{"compound": "BaAu2O4(110) (I41/a) on strontium metaantimonate (11-20) (P-31m)", "method": "r2SCAN+rVV10", "work of separation per unit area [J/m²]": 1.00, "shortest interfacial contact distance [Å]": 1.96, "potential step due to the interface dipole [eV]": -0.05}
{"compound": "Fm-3m SrCl2(111) on F-43m InP(100), fit 4", "method": "r2SCAN+rVV10", "work of separation per unit area [J/m²]": 0.321, "shortest interfacial contact distance [Å]": 2.80, "potential step due to the interface dipole [eV]": -0.153}
{"compound": "strontium sulfide (100) (Fm-3m) on rubidium hydride (100) (Fm-3m)", "method": "r2SCAN+rVV10", "work of separation per unit area [J/m²]": 0.602, "shortest interfacial contact distance [Å]": 2.83, "potential step due to the interface dipole [eV]": 1.82}
{"compound": "YPt3(100) (Pm-3m) on lead chloride (100) (Pnma)", "method": "r2SCAN+rVV10", "remark": "this method failed a lab check: work of separation", "work of separation per unit area [J/m²]": 1.41}
{"compound": "Sr3BiN(100) (Pm-3m) on tantalum oxynitride (100) (P21/c)", "method": "r2SCAN+rVV10", "work of separation per unit area [J/m²]": 1.95, "shortest interfacial contact distance [Å]": 1.87, "potential step due to the interface dipole [eV]": -3.88}
{"compound": "barium oxide (100) (Fm-3m) on Ba2NF(10-14) (R-3m)", "method": "r2SCAN+rVV10", "work of separation per unit area [J/m²]": 0.991, "shortest interfacial contact distance [Å]": 2.70, "potential step due to the interface dipole [eV]": -0.167}
{"compound": "calcium sulfide (100) (Fm-3m) on tantalum borate (110) (I41/amd)", "method": "r2SCAN+rVV10", "work of separation per unit area [J/m²]": 0.52, "shortest interfacial contact distance [Å]": 2.22, "potential step due to the interface dipole [eV]": -1.21}
{"compound": "Fm-3m Pt(100) on I4/mcm CoSn2(110)", "method": "r2SCAN+rVV10", "work of separation per unit area [J/m²]": 3.50, "shortest interfacial contact distance [Å]": 2.60, "contact potential across the interface [eV]": 1.39}
{"compound": "LuRh2(110) (Fd-3m) on tellurium(10-10) (P3121)", "method": "r2SCAN+rVV10", "remark": "this method failed a lab check: work of separation", "work of separation per unit area [J/m²]": 2.52}
{"compound": "sodium(110) (Im-3m) on Zr5Si3(10-11) (P63/mcm)", "method": "r2SCAN+rVV10", "work of separation per unit area [J/m²]": 1.17, "shortest interfacial contact distance [Å]": 2.90, "contact potential across the interface [eV]": -0.438}
{"compound": "R-3m Sb(0001) on Pnnm OsSb2(010)", "method": "r2SCAN+rVV10", "remark": "this method failed a lab check: work of separation", "work of separation per unit area [J/m²]": 0.88}
{"compound": "lead fluoride (111) (Fm-3m) on molybdenum ditelluride (0001) (P63/mmc)", "method": "r2SCAN+rVV10", "work of separation per unit area [J/m²]": 0.289, "shortest interfacial contact distance [Å]": 3.20, "potential step due to the interface dipole [eV]": 0.0927}
{"compound": "Ir(001) on ZrO2(−111) (baddeleyite structure)", "method": "r2SCAN+rVV10", "remark": "this method failed a lab check: a work of adhesion's change between two substrates", "interface separation energy [J/m²]": 1.67, "work of adhesion (limited to the metal's work of cohesion) [J/m²]": 1.67, "Young contact angle θY [deg]": 122}
{"compound": "molybdenum dioxide (100) (P21/c) on disilicon dinitride oxide (010) (Cmc21), coincidence cell 3", "method": "r2SCAN+rVV10", "remark": "this method failed a lab check: work of separation", "work of separation per unit area [J/m²]": 2.81}
{"compound": "iridium oxide (110) (P42/mnm) on PrMg2(100) (Fd-3m)", "method": "r2SCAN+rVV10", "work of separation per unit area [J/m²]": 4.30, "shortest interfacial contact distance [Å]": 1.94, "contact potential across the interface [eV]": 2.98}
{"compound": "titanium disilicide (010) (Cmcm) on cesium sulfide (100) (Pnma)", "method": "r2SCAN+rVV10", "remark": "this method failed a lab check: work of separation", "work of separation per unit area [J/m²]": 0.28}
{"compound": "Nb5N6(0001) (P63/mcm) on indium monosulfide (010) (Pnnm)", "method": "r2SCAN+rVV10", "remark": "this method failed a lab check: work of separation", "work of separation per unit area [J/m²]": 2.09}
{"compound": "molybdenum ditelluride (0001) (P63/mmc) on BaAgSb(0001) (P63/mmc)", "method": "r2SCAN+rVV10", "work of separation per unit area [J/m²]": 0.543, "shortest interfacial contact distance [Å]": 3.44, "potential step due to the interface dipole [eV]": 2.89}
{"compound": "C2/m TaAs2(100) on Pnma GeSe(100)", "method": "r2SCAN+rVV10", "remark": "this method failed a lab check: work of separation", "work of separation per unit area [J/m²]": 0.73}
{"compound": "TiAlN2(001) (P4/mmm) [rock salt (100)] on aluminum(100) (Fm-3m)", "method": "r2SCAN+rVV10", "work of separation per unit area [J/m²]": 1.81, "shortest interfacial contact distance [Å]": 2.15, "contact potential across the interface [eV]": -2.67}
{"compound": "Fm-3m Co2MnAl(111) on Fm-3m ThO2(111)", "method": "r2SCAN+rVV10", "remark": "this method failed a lab check: work of separation", "work of separation per unit area [J/m²]": 2.17}
{"compound": "niobium pentoxide (100) (C2/c) on beryllium silicon nitride (100) (Pna21)", "method": "r2SCAN+rVV10", "work of separation per unit area [J/m²]": 2.60, "shortest interfacial contact distance [Å]": 1.66, "potential step due to the interface dipole [eV]": 0.18}
{"compound": "Y5Ge3(0001) (P63/mcm) on V6C5(0001) (P3112)", "method": "r2SCAN+rVV10", "work of separation per unit area [J/m²]": 3.39, "shortest interfacial contact distance [Å]": 1.94, "contact potential across the interface [eV]": -1.65}
{"compound": "I-42d CuPN2(101) on F-43m CdSe(110)", "method": "r2SCAN+rVV10", "work of separation per unit area [J/m²]": 0.94, "shortest interfacial contact distance [Å]": 2.17, "potential step due to the interface dipole [eV]": -0.17}
{"compound": "P6/mmm SrAg5(11-21) on I4/mcm Nb5Si3(101)", "method": "r2SCAN+rVV10", "work of separation per unit area [J/m²]": 2.49, "shortest interfacial contact distance [Å]": 2.53, "contact potential across the interface [eV]": -0.41}
{"compound": "C2/m As2Te3(001) on R-3m Bi2Te3(0001)", "method": "r2SCAN+rVV10", "work of separation per unit area [J/m²]": 0.29, "shortest interfacial contact distance [Å]": 3.36}
{"compound": "titanium(0001) (P63/mmc) on tantalum diarsenide (10-1) (C2/m)", "method": "r2SCAN+rVV10", "work of separation per unit area [J/m²]": 3.86, "shortest interfacial contact distance [Å]": 2.46, "contact potential across the interface [eV]": -0.35}
{"compound": "BaHfN2(001) (P4/nmm) on indium antimonide (100) (F-43m)", "method": "r2SCAN+rVV10", "work of separation per unit area [J/m²]": 1.09, "shortest interfacial contact distance [Å]": 2.09, "potential step due to the interface dipole [eV]": -2.82}
{"compound": "tungsten(110) (Im-3m) on CoGa(110) (Pm-3m)", "method": "r2SCAN+rVV10", "work of separation per unit area [J/m²]": 4.83, "shortest interfacial contact distance [Å]": 2.55, "contact potential across the interface [eV]": -0.257}
{"compound": "Pt3Sn(111) on top of lithium niobate-type lithium niobate (11−20)", "method": "r2SCAN+rVV10", "remark": "this method failed a lab check: a work of adhesion's change between two substrates", "interface separation energy [J/m²]": 0.99, "work of adhesion (limited to the metal's work of cohesion) [J/m²]": 0.99, "Young contact angle θY [deg]": 115}
{"compound": "indium(101) on top of X2 oxyorthosilicate-type yttrium orthosilicate (001)", "method": "r2SCAN+rVV10", "remark": "this method failed a lab check: a work of adhesion's change between two substrates", "interface separation energy [J/m²]": 0.77, "work of adhesion (limited to the metal's work of cohesion) [J/m²]": 0.77, "Young contact angle θY [deg]": 60}
{"compound": "zirconium monotelluride (11-20) (P-6m2) on copper(111) (Fm-3m)", "method": "r2SCAN+rVV10", "work of separation per unit area [J/m²]": 2.04, "shortest interfacial contact distance [Å]": 2.59, "contact potential across the interface [eV]": -1.20}